Computed values

crystal & space group & functional & result \\
\hline
Hf$_2$N$_2$O & No. 11 & PBEsol & cell volume (Z = 2) 121.1 Å³ \\
titania (TiO$_2$) & No. 152 & Buckingham (force field) & conventional cell volume (9 atoms) 192.6 Å³ \\